As4FeLi4Mn3O16 (Pm) by WC (remark: not the ground state) => magnetic moment per formula unit 19.01 μB
BiCaSc (I4/mmm) by r2SCAN (remark: the magnetic order is undecided) => magnetic moment per formula unit 0.8 μB
BaO4W (P21) by PBE0 => magnetic moment per formula unit 0.00 μB
LiBeN (P63/mmc) by r2SCAN+rVV10 => magnetic moment per formula unit 0.00 μB
MoO3 (C2/c) by LDA => magnetic moment per formula unit 0.00 μB
BaClH (P4/nmm) by PBEsol => magnetic moment per formula unit 0.00 μB
Mg3Hg4Cd8InS16 (P-4m2) by HSEsol => magnetic moment per formula unit 0.00 μB
Cs4Cu6O5 (P-62c) by r2SCAN+U => magnetic moment per formula unit 0.00 μB
beta-KSiH3 (Pnma) by r2SCAN+rVV10 => magnetic moment per formula unit 0.00 μB
Ca(O2)2 (I4/mmm) by r2SCAN => magnetic moment per formula unit 2.0 μB
HfMnFe4 (F-43m) by r2SCAN => magnetic moment per formula unit 11.51 μB
BaGe2Se2Te3 (Fd-3m) by r2SCAN+rVV10 => magnetic moment per formula unit 0.00 μB
BaHf2O6Yb (Pmc21) by PBE => magnetic moment per formula unit 0.00 μB
Sc12Ni5Ga (Immm) by r2SCAN => magnetic moment per formula unit 0.00 μB
Ag3KO2 (Ibam) by r2SCAN => magnetic moment per formula unit 0.00 μB
Sn2O3 (P21/c) by optB86b-vdW => magnetic moment per formula unit 0.00 μB